CoNi$_5$Al$_2$ (space group I4/mmm, tetragonal) was studied in HSE06, where its computed electronic band gap equals 0.00 eV.

Electrons in AgInGeTe4 (space group I-4) was studied in r2SCAN+SOC (remark: The undoped crystal's own electrons and holes change the coefficient by 10 μV/K or more up to 10¹⁹ per cm³ at 900 K, and the second set's often at heavier doping and lower temperature too. Those values hang on the gap, and on giving electrons and holes the same relaxation time. r2SCAN usually makes a gap too narrow. HSE06 gives these bands a gap of 1.10 eV), where its Seebeck coefficient S at room temperature and doping concentration 1e+18 cm⁻³ equals -437 μV/K, its Seebeck coefficient S at room temperature and doping concentration 1e+19 cm⁻³ equals -248 μV/K, its Seebeck coefficient S at room temperature and doping concentration 1e+20 cm⁻³ equals -120 μV/K and its Seebeck coefficient S at room temperature and doping concentration 1e+21 cm⁻³ equals -51 μV/K.

Ti5Al (space group P-62m) was studied in PBEsol, where its volume equals 16.4 Å3/atom.

TlBi(CO$_3$)$_2$ (space group C2/c, monoclinic) was studied in r2SCAN shifted to the HSE06 gap+SOC, where its photon energy at which the direct absorption coefficient reaches 1 μm⁻¹ equals 4.23 eV, its computed onset–gap separation (E$_{onset}$ − E$_{gap}$) equals 0.00 eV, its photon energy at which the direct absorption coefficient reaches 10 μm⁻¹ equals 4.58 eV, its α$_{dir}$(589 nm) equals 0.00 per μm and its limiting efficiency of a 0.5-micrometre-thick solar cell based on the direct absorption spectrum equals 0.0 %.

Within HSE06, Cu$_2$CoF$_8$ (space group P$\bar{1}$, triclinic) is found to have a computed electronic band gap of 0.77 eV.

Within r2SCAN, VCo5Ga6 (space group Immm) is found to have a net magnetic moment μ of 0.39 μB per atom.

Within r2SCAN, Y2Mg (space group P4/mmm) is found to have a nearest-neighbour bond length d(Y–Mg) of 3.30 Å and a shortest Y–Y bond length of 3.56 Å.

Within r2SCAN, Hf$_3$NiRh$_2$InAl$_2$ (space group Amm2, orthorhombic) is found to have a lightness (L*) of 77, a color coordinate a* of -1, a b* of -1 and a CIELAB chroma C* of 1.

Ca$_2$Hg$_2$Ti$_3$GeO$_{12}$ (space group P2$_1$/c, monoclinic) was studied in r2SCANh (remark: without LO-TO splitting), where its ω$_{max}$(Γ) equals 818 cm-1.

Within PET-OMat-S (machine-learned potential), B$_2$PSb (space group R3m, rhombohedral) (under biaxial strain of +3% in the (11$\bar{2}$0) plane) is found to have a volume of 15.7 Å3/atom.

NbMnNi (space group Imma, orthorhombic) was studied in r2SCAN, where its mean Bader charge on niobium atoms equals 0.78 e, its mean Bader charge on manganese atoms equals -0.01 e and its mean Bader charge on nickel atoms equals -0.77 e.

MgZr$_4$S$_8$ (space group C2/m, monoclinic) was studied in r2SCAN, where its D(E$_F$) equals 0.39 per eV per atom.